Calculated properties

According to r²SCAN, the (101) facet of Pt2CaSi2 (P4/nmm) (top layer 2 Ca, then PtSi) has a work function of 2.3 eV.